DFT results

Formula, Symmetry, Theory, Remark, Result
PtPdGe2Si2, No. 166, HSE06, doubtful: it includes the strain energy of another functional's geometry, energy of formation -0.3 eV per atom
Rb2CuVS4, No. 70, r2SCAN+rVV10, -, mean on site force constant (Rb) 30 N/m; mean on site force constant (Cu) 98 N/m; mean on site force constant (V) 397 N/m; mean on site force constant (S) 138 N/m